Simulation summary

Na2LaYS4 (space group P2/m) / HSE06 / theoretical least direct gap: 3.33 eV / theoretical band gap with spin-orbit coupling: 3.26 eV